crystal & space group & system & theory & remark & result \\
\hline
SrSc2F8 & C2/m & - & r2SCAN & - & entropy of lattice vibrations at 50 K 13 J/(mol K); entropy of lattice vibrations at 100 K 56 J/(mol K); entropy of lattice vibrations at 200 K 157 J/(mol K); entropy of lattice vibrations at 298 K 242 J/(mol K); entropy of lattice vibrations at 600 K 417 J/(mol K); entropy of lattice vibrations at 1000 K 553 J/(mol K) \\
CaLa$_2$N & R3m & - & r2SCAN+rVV10 & - & E$_{hull}$ 40 meV atom⁻¹; cohesive energy E$_c$ 4.64 eV atom⁻¹; DOS at the Fermi level 0.30 per eV per atom; bare Sommerfeld coefficient 2.84 mJ/(mol K²); ρ 4.61 g/cm3 \\
Cr$_6$GaGe & Pm$\bar{3}$ & - & PBEsol+DMFT & - & Sommerfeld coefficient γ 19.472 mJ/(mol K²) \\
ordered CrTa$_{0.5}$Nb$_{0.5}$C$_2$ & Imma & Imma ordering, 46% unlike pairs & PBEsol+DMFT & - & Sommerfeld coefficient γ 23.500 mJ/(mol K²) \\
MgSn2As2 & R-3m & - & r2SCAN+rVV10 & - & E$_{hull}$ 38 meV atom⁻¹; cohesive energy E$_c$ 3.26 eV atom⁻¹; DOS at the Fermi level 0.22 per eV per atom; bare Sommerfeld coefficient 2.60 mJ/(mol K²); ρ 5.76 g/cm3; DFT+SOC formation energy -0.280 eV atom⁻¹ \\
SrPdZnGe$_2$ & I$\bar{4}$m2 & - & r2SCAN & - & E$_{hull}$ 0.0 meV atom⁻¹; cohesive energy E$_c$ 3.62 eV atom⁻¹; DOS at the Fermi level 0.31 per eV per atom; bare Sommerfeld coefficient 3.65 mJ/(mol K²); ρ 6.80 g/cm3 \\
TiTa2GeC4 & R3m & - & PBEsol+DMFT & - & Sommerfeld coefficient γ 2.864 mJ/(mol K²) \\
In2SnSe & I-42d & - & r2SCAN & - & frequency of the lowest Γ-point optical mode (negative values denote imaginary frequencies) 39.87 cm⁻¹; direction-averaged CLTE at 300 K 7.304 ppm/K; Grüneisen γ(300 K) 0.731; isobaric heat capacity C$_p$ at T = 300 K 97.20 J/(mol K); absolute entropy at 298.15 K 178.36 J/(mol K) \\
Cu$_2$TiSe$_3$ & C2/m & - & r2SCAN & - & C$_v$(50 K) 45.0 J/(mol K); C$_v$(100 K) 97.2 J/(mol K); C$_v$(200 K) 132.0 J/(mol K); C$_v$(298 K) 141.0 J/(mol K); C$_v$(600 K) 147.6 J/(mol K); C$_v$(1000 K) 148.8 J/(mol K) \\
Y2MnScS6 & P21/c & - & r2SCAN & - & entropy of lattice vibrations at 50 K 23 J/(mol K); entropy of lattice vibrations at 100 K 84 J/(mol K); entropy of lattice vibrations at 200 K 203 J/(mol K); entropy of lattice vibrations at 298 K 290 J/(mol K); entropy of lattice vibrations at 600 K 456 J/(mol K); entropy of lattice vibrations at 1000 K 581 J/(mol K) \\
a-Ti$_{56}$Ta$_{18}$Zr$_{12}$Si$_{14}$ (at.%) & - & - & r2SCAN & a learned potential made the glass; some cells are partly ordered & vibrational entropy (300 K) 3.84 k_B per atom; zero-point energy 34.8 meV atom⁻¹ \\
TlCuMnTeSe$_2$ & P2$_1$/m & - & r2SCAN & - & E$_{hull}$ 52 meV atom⁻¹; cohesive energy E$_c$ 3.20 eV atom⁻¹; DOS at the Fermi level 0.36 per eV per atom; bare Sommerfeld coefficient 5.10 mJ/(mol K²); ρ 6.97 g/cm3; DFT+SOC formation energy -0.427 eV atom⁻¹ \\